| compound | space group | theory | result |
|---|---|---|---|
| MgTiTe2 | P63/mmc | r2SCANh | unit cell volume (8 atoms) 189.3 Å³; volume per atom 23.67 Å³ |
| Zr4AuC2As | P-6m2 | r2SCAN | unit cell volume (Z = 1) 134.0 Å³ |
| wurtzite MgSe | P63mc | PBEsol | cell volume V (4 atoms) 104.6 Å³ |
| YPo | Fm-3m | PET-MAD-S 1.6 (machine-learned potential) | cell volume V 253.4 Å³; number of atoms in the cell 8 |
| LaGaO3 | Imma | PBEsol | volume of the conventional unit cell 234.3 Å³; number of formula units Z 4 |
| TiCr5P3 | P21/m | r2SCAN | unit-cell volume (18 atoms) 230.8 Å³ |
| Sc2Zr2Ag | I4/mmm | PBEsol | unit cell volume (10 atoms) 212.0 Å³ |
| Ba3ZrNb2O9 | P4/mmm | SevenNet-l3i5 (machine-learned potential) | unit cell volume (Z = 1) 220.6 Å³ |
| TiPtGa | P63/mmc | PET-MAD-S 1.6 (machine-learned potential) | unit cell volume (6 atoms) 91.03 Å³; volume per atom 15.17 Å³ |
| Ba2Ta2O7 | Cmcm | r2SCAN | unit cell volume 650.8 Å³; number of atoms in the cell 44 |
| SrCaIn2Al2Se8 | P422 | HSE06 | cell volume V (14 atoms) 392.1 Å³; volume per atom 28.01 Å³ |
| Ba6Zn2Ga | Fmmm | optB86b-vdW | unit-cell volume 1476 Å³; number of atoms in the cell 36; volume per atom 40.99 Å³ |
| TiNbSnC | P63mc | LDA | volume of the unit cell 118.0 Å³; number of formula units Z 2 |
| Y3CBi | P63/mmc | SevenNet-l3i5 (machine-learned potential) | unit-cell volume 251.4 Å³; number of formula units Z 2 |
| Cd(OH)Cl·2H2O | P1 | r2SCAN+rVV10 | unit-cell volume 209.2 Å³; number of atoms in the cell 20 |
| Mo2N | P63/mmc | HSE06 | unit cell volume 70.72 Å³; number of atoms in the cell 6 |